* BiOTe2 in C2: r²SCAN total magnetic moment 0.00 μB per formula unit
* rhombohedral TiCrCN in R3m: r2SCAN+rVV10 (remark: not the ground state) total magnetic moment 2.49 μB per formula unit
* triclinic Ba$_{2}$Pb$_{6}$La$_{4}$V$_{5}$S$_{22}$ in P-1: r2SCAN+rVV10 total magnetic moment 0.00 μB per formula unit
* orthorhombic Ta₂MnVPt₄ intermetallic in #65: DFT-LDA (remark: another spin order may be lower) total magnetic moment 2.25 μB per formula unit
* tetragonal Ta$_{2}$Co in I4/mcm: r²SCAN total magnetic moment 0.00 μB per formula unit
* rhombohedral Zr$_{3}$MoC$_{4}$ in R-3m: r²SCAN total magnetic moment 0.00 μB per formula unit
* rhombohedral Ba$_{2}$PbThO$_{6}$ in R-3: r²SCAN total magnetic moment 0.00 μB per formula unit
* orthorhombic Zr$_{6}$FeRu$_{5}$ in Immm: r²SCAN total magnetic moment 0.00 μB per formula unit
* tetragonal NaInTe$_{2}$ in I-42d: r2SCAN+rVV10 total magnetic moment 0.00 μB per formula unit
* hexagonal RbPuCO$_{5}$ in P6$_{3}$/mmc: r²SCAN (remark: another spin order may be lower) total magnetic moment 3.00 μB per formula unit
* cubic TiMnRhSn in F-43m: r²SCAN total magnetic moment 0.00 μB per formula unit
* trigonal PaO$_{2}$F in P3m1: r2SCAN+rVV10 total magnetic moment 0.00 μB per formula unit
* tetragonal cesium zinc thallium antimonide (CsZn₄TlSb₄) in #79: r²SCAN total magnetic moment 0.00 μB per formula unit
* hexagonal YNi$_{4}$Si in P6/mmm: r²SCAN total magnetic moment 0.00 μB per formula unit
* tetragonal Sc$_{3}$CrPd$_{12}$ in P4/mmm: r²SCAN total magnetic moment 0.00 μB per formula unit
* trigonal CoNiAl$_{2}$ in P3m1: GGA-PBEsol (remark: another spin order may be lower) total magnetic moment 1.23 μB per formula unit
* ZnRuO4 in P2/c: r²SCAN total magnetic moment 0.00 μB per formula unit
* triclinic Ti$_{5}$O$_{9}$(SO$_{4}$) in P-1: HSE total magnetic moment 0.00 μB per formula unit
* monoclinic Co$_{2}$Pt$_{5}$Ni$_{3}$ in C2/m: OFR2 (remark: another spin order may be lower) total magnetic moment 7.98 μB per formula unit
* monoclinic bismuth aluminum iodide (BiAl₂I₇) in #11: r2SCAN+D4 total magnetic moment 0.00 μB per formula unit
* orthorhombic YSc$_{2}$O$_{4}$ in Cmcm: r2SCAN+rVV10 total magnetic moment 0.00 μB per formula unit
* monoclinic PtIr$_{2}$(NH$_{3}$)$_{10}$Cl$_{10}$ in C2/m: r2SCAN+D4 total magnetic moment 0.00 μB per formula unit
* cubic MoZn$_{4}$ in Im-3m: TM (remark: another spin order may be lower) total magnetic moment 1.74 μB per formula unit
* Fe3N in P6322: RPBE total magnetic moment 6.27 μB per formula unit
* orthorhombic LiPdPb in Cmcm: r²SCAN total magnetic moment 0.00 μB per formula unit
* Na4O(O2) in P2/m: r2SCAN+rVV10 total magnetic moment 0.00 μB per formula unit
* MgAlB4 in Cmmm: r²SCAN total magnetic moment 0.00 μB per formula unit
* NbV15Si8O56 in R3: r²SCAN total magnetic moment 0.00 μB per formula unit
* orthorhombic Fe$_{7}$Ni in Pmmm: PBEsol+SOC (remark: another spin order may be lower) total magnetic moment 18.22 μB per formula unit
* orthorhombic Cd$_{3}$Zr$_{2}$O$_{7}$ in Cmc2$_{1}$: r2SCAN+rVV10 total magnetic moment 0.00 μB per formula unit
* cubic Cs$_{6}$Ga$_{13}$Ge$_{13}$As$_{8}$ in F-43m: r2SCAN+rVV10 total magnetic moment 0.00 μB per formula unit
* tetragonal SrAc$_{2}$S$_{4}$ in I-42d: r²SCAN total magnetic moment 0.00 μB per formula unit